{"formula": "WSSe", "sg": "P3̄m1, No. 164", "xc": "PBE+D3(BJ)", "conventional cell volume (12 atoms) [Å³]": 222.8}
{"formula": "Mn₇Al₂Bi₆", "sg": "C2/m, No. 12", "xc": "r²SCAN", "unit cell volume [Å³]": 659.7, "number of formula units Z": 2}
{"formula": "alpha-quartz SiO2", "sg": "P3121", "xc": "BKS (force field)", "unit cell volume [Å³]": 114.5, "number of atoms in the cell": 9, "volume per atom [Å³]": 12.72}
{"formula": "C₆N₄", "sg": "P2₁/c, No. 14", "xc": "r²SCAN+D3(BJ)", "cell volume [Å³]": 301.9, "number of atoms in the cell": 20}
{"formula": "Rb₃MnF₆", "sg": "I4/mmm, No. 139", "xc": "PBEsol", "cell volume V [Å³]": 373.6, "number of formula units Z": 2}
{"formula": "In₃P₂As", "sg": "P3m1, No. 156", "xc": "r²SCAN", "volume of the conventional unit cell [Å³]": 159.9, "number of atoms in the cell": 6, "volume per atom [Å³]": 26.64}
{"formula": "CoCuAl₃", "sg": "I4mm, No. 107", "xc": "r²SCAN", "unit cell volume [Å³]": 127.4, "number of atoms in the cell": 10}
{"formula": "MnCoSi₄", "sg": "P4/mmm, No. 123", "xc": "r²SCAN", "unit cell volume [Å³]": 74.46, "number of formula units Z": 1}
{"formula": "1T-HfS2", "sg": "P-3m1", "xc": "HSE06+D3", "unit-cell volume (Z = 1) [Å³]": 68.20, "volume per atom [Å³]": 22.73}
{"formula": "Mg₂ThSe₄", "sg": "Cccm, No. 66", "xc": "r²SCAN+rVV10", "volume of the conventional unit cell [Å³]": 699.4, "number of atoms in the cell": 28, "volume per atom [Å³]": 24.98}
{"formula": "SiB₄O₅N₂", "sg": "Imm2, No. 44", "xc": "r²SCAN", "cell volume (Z = 2) [Å³]": 175.4}
{"formula": "Li3MgCd2As3", "sg": "I-4m2", "xc": "r²SCAN+rVV10", "cell volume [Å³]": 360.2, "number of formula units Z": 2}
{"formula": "HfSn₂SSe₅", "sg": "P3m1, No. 156", "xc": "rVV10", "cell volume [Å³]": 234.8, "number of atoms in the cell": 9}
{"formula": "HfZr", "sg": "P6̄m2, No. 187", "xc": "PBE", "volume of the unit cell [Å³]": 45.85, "number of formula units Z": 1, "volume per atom [Å³]": 22.92}
{"formula": "SnSiGe2", "sg": "Pmm2", "xc": "LDA", "unit-cell volume (4 atoms) [Å³]": 96.78}
{"formula": "TlLuS₂", "sg": "R3̄m, No. 166", "xc": "r²SCAN", "conventional cell volume (hexagonal axes, Z = 3) [Å³]": 300.7}
{"formula": "KLaMo₂O₈", "sg": "C2/m, No. 12", "xc": "r²SCAN+rVV10", "unit cell volume (Z = 4) [Å³]": 677.3}
{"formula": "HfTiAg", "sg": "I4mm, No. 107", "xc": "MS-PBEl", "unit cell volume (6 atoms) [Å³]": 112.2}
{"formula": "GeHf₃O₈", "sg": "P312, No. 149", "xc": "PBEsol", "unit cell volume [Å³]": 641.7, "number of atoms in the cell": 24}
{"formula": "ordered Ba₀.₅Sr₀.₅Ga₅", "sg": "P6/mmm, No. 191", "xc": "PBEsol", "unit cell volume [Å³]": 251.1, "number of atoms in the cell": 12}
{"formula": "RaTe₃", "sg": "P4₂/ncm, No. 138", "xc": "r²SCAN+rVV10", "conventional cell volume (16 atoms) [Å³]": 605.8, "volume per atom [Å³]": 37.86}
{"formula": "IrRu₃", "sg": "P6₃/mmc, No. 194", "xc": "PBEsol", "unit-cell volume (8 atoms) [Å³]": 107.9, "volume per atom [Å³]": 13.48}
{"formula": "MoPd", "sg": "Pmma", "xc": "vdW-DF3-opt1", "unit cell volume [Å³]": 59.48, "number of formula units Z": 2, "volume per atom [Å³]": 14.87}
{"formula": "V₂MnSi", "sg": "Fm3̄m, No. 225", "xc": "PBEsol", "unit cell volume (Z = 4) [Å³]": 192.1}
{"formula": "Sc₂AgTe", "sg": "Cmcm, No. 63", "xc": "r²SCAN", "unit cell volume (16 atoms) [Å³]": 371.2}
{"formula": "AuCdSn₂", "sg": "P6̄m2, No. 187", "xc": "SevenNet-l3i5 (machine-learned potential)", "volume of the unit cell (Z = 2) [Å³]": 205.1, "volume per atom [Å³]": 25.64}
{"formula": "LiTlS₂", "sg": "P4̄m2, No. 115", "xc": "PET-MAD-S 1.6+D3(BJ) (machine-learned potential)", "conventional cell volume [Å³]": 92.24, "number of atoms in the cell": 4}
{"formula": "ZrPd₅Ag₂", "sg": "I4/mmm, No. 139", "xc": "r²SCAN", "unit-cell volume [Å³]": 257.7, "number of atoms in the cell": 16}
{"formula": "CdZnGa₄O₈", "sg": "R3m, No. 160", "xc": "PBEsol", "cell volume V (hexagonal axes) [Å³]": 459.5, "number of formula units Z": 3}
{"formula": "Pb₂SiC₃", "sg": "P3m1, No. 156", "xc": "HSE06", "unit cell volume [Å³]": 94.31, "number of atoms in the cell": 6}
{"formula": "InAl₅PAs₅", "sg": "Cm, No. 8", "xc": "WC", "unit cell volume (24 atoms) [Å³]": 567.9}
{"formula": "MgHg2Cl6", "sg": "C2/m", "xc": "r²SCAN+D3(BJ)", "unit cell volume (Z = 2) [Å³]": 443.7}